r2SCAN with HSE06 band edges run on Ba4Sn3O10 (I4/mmm), Sn-site Sb (Sb_{Sn}), site 4e, (x, y, z) = (0, 0, 0.14), μ limit with the lowest defect E_form (remark: further charges may be stable) finished: energy of formation for net charge +1 with the electron chemical potential at the VBM = -3.01 eV
a learned potential run on MgO–SiO2–Sc2O3 glass (43.9 mol% MgO, 40.5 mol% SiO2, 15.6 mol% Sc2O3) finished: dens. = 2.997 g/cm^3, atomic density = 81.583 atoms/nm³, mean cation coordination number = 4.839
r2SCAN with HSE06 band edges run on Cu2InBSe4 (I-4), Se antisite on the B site (Se_{B}), under the most favorable growth conditions for the defect finished: energy of formation for net charge -3 with the electron chemical potential at the VBM = 5.40 eV
r2SCAN run on Mg3ZnGa3Ge2 (P-62m) finished: principal component of the electric field gradient at the magnesium site = 0.16 ×10²¹ V/m², EFG asymmetry parameter η at the Mg site = 0.56, modulus of the magnesium nuclear quadrupole coupling e²Qq/h = 0.763 MHz, position of the highest-frequency peak in the magnesium NQR spectrum = 0.217 MHz, principal component of the electric field gradient at the zinc site = -0.64 ×10²¹ V/m², EFG asymmetry parameter η at the Zn site = 0.00
r2SCAN + SOC run on Ag2BiO3 (Pnn2) (remark: The undoped crystal's own electrons and holes change the coefficient by 10 μV/K or more up to 10¹⁹ per cm³ at 900 K, and the second set's often at heavier doping and lower temperature too. Those values hang on the gap, and on giving electrons and holes the same relaxation time. r2SCAN usually makes a gap too narrow. HSE06 gives these bands a gap of 1.50 eV) finished: intrinsic a-axis conductivity normalised by the relaxation time τ at 600 K = 0.00063 ×10¹⁸ per Ω m s, intrinsic a-axis conductivity normalised by the relaxation time τ at 900 K = 0.021 ×10¹⁸ per Ω m s, undoped electrical conductivity over relaxation time along the b axis at 600 K = 0.0013 ×10¹⁸ per Ω m s, undoped electrical conductivity over relaxation time along the b axis at 900 K = 0.041 ×10¹⁸ per Ω m s, intrinsic electrical conductivity in the c direction divided by the relaxation time at 600 K = 0.00094 ×10¹⁸ per Ω m s, intrinsic electrical conductivity in the c direction divided by the relaxation time at 900 K = 0.028 ×10¹⁸ per Ω m s
HSEsol+SOC run on NaTl2AlF6 (Fm-3m), (110) surface, 5.9 Å thick film finished: E_vac − E_CBM = 2.50 eV
HSE06 run on In3O3N (Ima2) finished: calculated electronic band gap = 0.59 eV
r2SCAN run on La3BiO7 (Cmcm) finished: energy above the ground-state hull = 0.0 meV atom⁻¹, cohesive energy (E_coh) = 6.02 eV atom⁻¹, crystallographic density Dx = 6.96 g/cm^3, E_form (SOC) = -2.887 eV atom⁻¹
r2SCAN run on CuNiMn4Se8 (F-43m) finished: μ0M = 0.54 T, spin polarisation at the Fermi level = 97 %
r2SCAN run on La2Mg4RhPd (Amm2) finished: principal component of the electric field gradient at the rhodium site = 13.4 ×10²¹ V/m², EFG asymmetry parameter η at the Rh site = 0.60, principal component of the electric field gradient at the palladium site = 12.4 ×10²¹ V/m², EFG asymmetry parameter η at the Pd site = 0.49, modulus of the palladium nuclear quadrupole coupling e²Qq/h = 198 MHz, position of the highest-frequency peak in the palladium NQR spectrum = 56.8 MHz
TASK run on BeZn2STe2 (P63mc) finished: CBM effective mass = 0.24 m0
r2SCAN+rVV10 run on film of Rh(111) on InGaP2(100) [zincblende (110)] (remark: this method failed a lab check: work of separation) finished: work of separation W_sep = 3.06 J/m^2
r2SCAN+rVV10 run on C11H11NO5Zn (P-1), (10-2) surface, terminated by H (out of COH2) over CH2 (out of C5H3), a half layer of H, O (out of O2H), a half layer of H, OH (out of O2H), a half layer of H, N, C4H (out of C5H3), C, ZnCH, O, 3 C, COH (out of COH2) and H finished: surface energy per unit area = 0.22 J/m^2
r2SCAN run on AgPdSe2 (R3m) finished: plasma energy ħω_p = 3.91 eV, square root of the mean-square Fermi velocity = 4.35 ×10⁵ m/s, ρλ = 15.4 ×10⁻¹⁶ Ω m², min. plasma freq. = 3.79 eV, largest principal plasma frequency = 4.13 eV, resistivity–mean free path product along the best axis = 13.7 ×10⁻¹⁶ Ω m²
r2SCAN run on La2Au4Zn3Al (P-4m2), (001) surface, terminated by La over Au finished: vacuum work function = 2.25 eV
r2SCAN run on Y2Mg3In (Fmmm) finished: net spin moment = 0.11 μ_B/atom